When MnFe6Ge6 in P6/mmm, #191 is calculated with r2SCAN meta-GGA, the volume of the conventional unit cell is 176.7 Å³ and the number of formula units Z is 1.
When SrInP in Pnma is calculated with r2SCAN meta-GGA, the unit-cell volume (12 atoms) is 333.2 Å³.
When beta-mercury sulfide in F-43m, #216 is calculated with DFT-LDA, the cell volume V (8 atoms) is 197.5 Å³ and the volume per atom is 24.69 Å³.
When LuVN2 in P63/mmc is calculated with DFT (PBEsol), the conventional cell volume (Z = 2) is 83.10 Å³ and the volume per atom is 10.39 Å³.
We ran PET-OMat-S (machine-learned potential) on ordered HgSe0.5Te0.5 in R3m, #160 and found that its volume of the conventional unit cell (hexagonal axes, 12 atoms) is 406.9 Å³.
When NiMn2(BO3)2 in P21212, #18 is calculated with r2SCAN meta-GGA, the unit cell volume is 216.7 Å³, the number of atoms in the cell is 22 and the volume per atom is 9.850 Å³.
We ran DFT (PBEsol) on HfZrV2N4 in P4/mmm, #123 and found that its unit cell volume is 82.29 Å³ and its number of formula units Z is 1.
When holmium tantalate (HoTaO4) in P2/c, #13 is calculated with r²SCAN+rVV10, the unit cell volume (Z = 2) is 144.1 Å³ and the volume per atom is 12.01 Å³.
We ran r2SCAN meta-GGA on Ag6Zn2Ga3 in R-3m and found that its cell volume V (hexagonal axes) is 547.5 Å³ and its number of formula units Z is 3.
We ran r2SCAN meta-GGA on LaMg5 in Cmmm, #65 and found that its cell volume is 310.2 Å³ and its number of formula units Z is 2.
We ran rev-vdW-DF2 on NbW3S7Se in P3m1 and found that its unit cell volume is 222.9 Å³ and its number of formula units Z is 1.
We ran vdW-DF2 on SnGeSi6 in Pm, #6 and found that its volume of the unit cell is 189.9 Å³ and its number of formula units Z is 1.